Within r²SCAN+rVV10 shifted to the HSE06 gap, triclinic I₁₀IrTb₆ (P1̄) (remark: 4f levels left out) is found to have a direct absorption coefficient at 589 nm of 11 per μm.